Calculated properties

O9Si3Tl2Zr (P63/m, No. 176)
functional: DFT-r2SCAN
⟨V_Bader⟩(Tl): 28.7 Å3
⟨V_Bader⟩(Zr): 10.0 Å3
⟨V_Bader⟩(Si): 2.8 Å3
⟨V_Bader⟩(O): 15.9 Å3

intermetallic NiRhPd4 (C2/m, No. 12)
functional: DFT-r2SCAN
⟨V_Bader⟩(Ni): 11.1 Å3
⟨V_Bader⟩(Rh): 15.0 Å3
⟨V_Bader⟩(Pd): 14.9 Å3

palladium tin telluride Pd3SnTe (Pmmn, No. 59)
functional: r²SCAN+rVV10
⟨V_Bader⟩(Pd): 17.0 Å3
⟨V_Bader⟩(Sn): 16.8 Å3
⟨V_Bader⟩(Te): 26.6 Å3

ordered AgSe0.5S1.5 (Cc, No. 9)
functional: DFT-r2SCAN
⟨V_Bader⟩(Ag): 21.3 Å3
⟨V_Bader⟩(Se): 20.0 Å3
⟨V_Bader⟩(S): 24.1 Å3

Cu3Ag (Cmmm)
functional: DFT-r2SCAN
⟨V_Bader⟩(Cu): 12.1 Å3
⟨V_Bader⟩(Ag): 15.6 Å3

MnRu4Al3 (Pmmm)
functional: DFT-r2SCAN
⟨V_Bader⟩(Mn): 9.8 Å3
⟨V_Bader⟩(Ru): 20.3 Å3
⟨V_Bader⟩(Al): 5.1 Å3

La5Ag2Zn (I4/mcm)
functional: DFT-r2SCAN
⟨V_Bader⟩(La): 28.2 Å3
⟨V_Bader⟩(Ag): 31.0 Å3
⟨V_Bader⟩(Zn): 32.3 Å3

Sc2FeRh5B2 (P4/mbm)
functional: DFT-r2SCAN
⟨V_Bader⟩(Sc): 9.7 Å3
⟨V_Bader⟩(Fe): 11.1 Å3
⟨V_Bader⟩(Rh): 17.1 Å3
⟨V_Bader⟩(B): 7.5 Å3